Computed values

[DFT-r2SCAN] Ca2Rh2Al3 in No. 12: real part of the dielectric function at 633 nm = -3.4, dielectric loss factor ε″ at 633 nm wavelength = 9.3
[DFT-r2SCAN] Mg2Al in No. 63: real part of the dielectric function at 633 nm = -34, dielectric loss factor ε″ at 633 nm wavelength = 17
[DFT-r2SCAN] YSc2RhGa3Ge2 in Amm2: real part of the dielectric function at 633 nm = 10, dielectric loss factor ε″ at 633 nm wavelength = 21
[DFT-r2SCAN] NdNiP in No. 194: real part of the dielectric function at 633 nm = 1.3, dielectric loss factor ε″ at 633 nm wavelength = 11
[DFT-r2SCAN] MnAu7 in No. 139: real part of the dielectric function at 633 nm = -11, dielectric loss factor ε″ at 633 nm wavelength = 9.5
[DFT-r2SCAN] Sr2PtScO6 in No. 225: real part of the dielectric function at 633 nm = 4.0, dielectric loss factor ε″ at 633 nm wavelength = 0.99
[DFT-r2SCAN] ZrRh2Zn in No. 123: real part of the dielectric function at 633 nm = 1.8, dielectric loss factor ε″ at 633 nm wavelength = 22
[DFT-r2SCAN] Zr3In in No. 221: real part of the dielectric function at 633 nm = -1.4, dielectric loss factor ε″ at 633 nm wavelength = 21
[DFT-r2SCAN] CaPd3Cu2 in No. 191: real part of the dielectric function at 633 nm = -7.8, dielectric loss factor ε″ at 633 nm wavelength = 21
[DFT-r2SCAN] CaPd4ZnGa2 in R-3m: real part of the dielectric function at 633 nm = -7.5, dielectric loss factor ε″ at 633 nm wavelength = 11
[DFT-r2SCAN] Y2PtAuIn4 in No. 38: real part of the dielectric function at 633 nm = -1.4, dielectric loss factor ε″ at 633 nm wavelength = 27
[DFT-r2SCAN] BaMg2Ag2In2 in R-3m: real part of the dielectric function at 633 nm = -2.1, dielectric loss factor ε″ at 633 nm wavelength = 10